At the DFT-PBEsol level, LiRuSb₂O₆ (space group R3) shows a unit-cell volume (hexagonal axes, 30 atoms) of 361.6 Å³ and a volume per atom of 12.05 Å³.